CaFe$_{0.25}$V$_{0.75}$O$_3$ (space group Pnma, no. 62), random-alloy phase
functional: r2SCAN+U
average magnitude of the local Fe spin moment (atomic spheres): 3.89 μB
average magnitude of the local V spin moment (atomic spheres): 0.50 μB

Ca2CrAsO6 (space group P21/m)
functional: HSE06
maximum magnitude of the atomic-sphere moment μ(Cr): 2.37 μB

Li8SiO6 (space group P63cm), at 300 K
functional: r2SCAN
frequency at which the normalised accumulated lattice thermal conductivity reaches 50%: 102 cm⁻¹
frequency at which the normalised accumulated lattice thermal conductivity reaches 90%: 179 cm⁻¹

Ba$_2$V$_2$O$_7$ (barium divanadate) (space group C2/m, no. 12)
functional: r2SCAN
unsigned quadrupole coupling constant (QCC) of V: 3.54 MHz
highest V NQR frequency: 0.757 MHz

MgSb$_4$Te$_7$ (space group P$\bar{3}$m1, no. 164), at a temperature of 300 K
functional: r2SCAN+rVV10
frequency at which the normalised accumulated lattice thermal conductivity reaches 50%: 36 cm⁻¹
frequency at which the normalised accumulated lattice thermal conductivity reaches 90%: 95 cm⁻¹

LuCuSn (space group P63mc)
functional: r2SCAN + spin-orbit coupling
remark: The undoped crystal's own electrons and holes change the coefficient by 10 μV/K or more up to 10²¹ per cm³ at 300 K, up to 10²¹ at 600 K and up to 10²¹ at 900 K, and the second set's often at heavier doping and lower temperature too. Those values, of which some even have their sign reversed, hang on the overlap, and on giving electrons and holes the same relaxation time. r2SCAN can close a real gap. HSE06 gives these bands no gap
intrinsic S$_{aa}$(300 K): -11 μV/K
intrinsic S$_{aa}$(600 K): -22 μV/K
intrinsic S$_{aa}$(900 K): -31 μV/K
S$_c$ (undoped, 300 K): -10 μV/K
S$_c$ (undoped, 600 K): -17 μV/K
S$_c$ (undoped, 900 K): -20 μV/K

Y$_5$Ga$_2$Bi$_2$ (space group Cmce, no. 64)
functional: r2SCAN+rVV10
B$_0$: 65 GPa

ZrPt9Sb2 (space group P4/mmm)
functional: r2SCAN
average Bader volume per Zr atom: 11.0 Å³
average Bader volume per Pt atom: 17.5 Å³
average Bader volume per Sb atom: 16.5 Å³

NaSnBrF$_2$ (space group P2$_1$/m, no. 11)
functional: r2SCAN
zz component of the Br electric-field-gradient tensor in its principal axis system: -6.08 ×10²¹ V/m²
EFG asymmetry (Br): 0.56
unsigned quadrupole coupling constant (QCC) of Br: 45.4 MHz
highest Br NQR frequency: 23.8 MHz

Y5Mg4Al (space group P4/mmm)
functional: r2SCAN
average Bader charge of Y: 1.08 e
average Bader charge of Mg: -0.87 e
average Bader charge of Al: -1.95 e

BaPt$_2$GeSi (space group P4/nmm, no. 129)
functional: r2SCAN
unsigned quadrupole coupling constant (QCC) of Ge: 41.6 MHz
highest Ge NQR frequency: 6.93 MHz
zz component of the Si electric-field-gradient tensor in its principal axis system: -1.25 ×10²¹ V/m²
EFG asymmetry (Si): 0.00

L10 MnIr (space group P4/mmm, no. 123), Mn 2p, reference: ferromagnetic MnP, in space group 62
functional: r2SCAN
core-electron binding energy (CEBE) measured from the Fermi level: 639.15 eV
core-level shift (CLS): 0.45 eV
initial-state term of the binding energy shift ΔE$_B$: -0.10 eV
final-state part of the XPS binding energy shift: 0.55 eV

Y$_5$CuGa$_4$ (space group P4/mmm, no. 123)
functional: r2SCAN
plasma frequency: 3.17 eV
√⟨v_F²⟩: 3.72 ×10⁵ m/s
ρλ: 22.7 ×10⁻¹⁶ Ω m²
minimum plasma energy ħω_p: 2.42 eV
plasma frequency along the direction where it is highest: 3.48 eV
ρ$_{0λ}$ along the best axis: 18.6 ×10⁻¹⁶ Ω m²

LaMoN$_3$ (space group R3c, no. 161)
functional: r2SCAN
calculated minimum direct band gap: 1.74 eV

V2MnB2 (space group Immm)
functional: r2SCAN
d ln μ/d ln V of the magnetic moment μ: 5.56
hydrostatic bulk modulus: 217 GPa

BaRu(BO$_3$)$_2$ (space group R$\bar{3}$, no. 148)
functional: r2SCAN
remark: has imaginary modes
wavenumber of the most imaginary phonon mode: -229 cm⁻¹
upper limit of the phonon spectrum: 1341 cm⁻¹
highest zone-centre LO frequency: 1341 cm⁻¹

SnMoS$_4$, atomically thin sheet, ε$_{biax}$ = +0.8% in plane
functional: HSE12s
calculated smallest valence-to-conduction band gap at the same k-point: 0.262 eV

Sr$_2$Bi$_2$ZnTi$_3$O$_{12}$ (space group Cm, no. 8)
functional: r2SCAN
crystallographic density D$_x$: 6.16 g/cc
cohesive energy (E$_{coh}$): 5.57 eV/atom

Sr3InRhO6 (space group R-3c), Ce on Sr's site
functional: HSE06
remark: further charges may be stable
(2+/+) defect level above the top of the valence band: 0.49 eV
(2+/+) defect level below the bottom of the conduction band: 2.83 eV
(+/0) defect level above the top of the valence band: 2.79 eV
(+/0) defect level below the bottom of the conduction band: 0.53 eV

Hg3ZnSe4 (space group I-42m)
functional: r2SCAN+rVV10
average Bader volume per Hg atom: 26.8 Å³
average Bader volume per Zn atom: 15.0 Å³
average Bader volume per Se atom: 30.5 Å³

NbIBrCl₂ (space group Immm)
functional: r2SCAN+rVV10
minimum Nb–Cl interatomic distance: 2.32 Å
minimum Nb–Br interatomic distance: 2.57 Å
minimum Nb–I interatomic distance: 2.90 Å

Zr$_3$TiN$_4$ (space group R$\bar{3}$m, no. 166)
functional: r2SCAN
temperature coefficient of resistivity at room temperature: 0.42 % per K
77 K resistivity: 2.0 μΩ·cm
ρ$_{wire}$ (8 nm, 300 K, best of three axes): 31 μΩ·cm
current-weighted carrier mean free path ℓ (300 K): 4.0 nm
Drude relaxation time at room temperature: 4.7 fs
electronic thermal conductivity from the Wiedemann–Franz law at room temperature: 34 W/(m·K)

Mn$_3$CP (space group Cmcm, no. 63)
functional: r2SCAN
atomic volume: 11.0 Å^3/atom

ZrS$_3$ (zirconium trisulphide) (space group Cmcm, no. 63), point defect H$_{i}$, at the defect's most favorable μ limit
functional: r2SCAN+rVV10 with HSE06 band edges
remark: further charges may be stable
defect formation energy at the valence band maximum (q = +1): 0.49 eV
defect formation energy at the valence band maximum (q = 0): 1.62 eV
defect formation energy at the valence band maximum (q = -1): 2.56 eV